olivine-type lithium manganese arsenate (LiMnAsO4) | r²SCAN+U | constant-volume heat capacity at 50 K 19.6 J/(mol K) | constant-volume heat capacity at 100 K 58.1 J/(mol K) | constant-volume heat capacity at 200 K 106.4 J/(mol K) | constant-volume heat capacity at 298 K 131.6 J/(mol K) | constant-volume heat capacity at 600 K 160.3 J/(mol K) | constant-volume heat capacity at 1000 K 168.7 J/(mol K)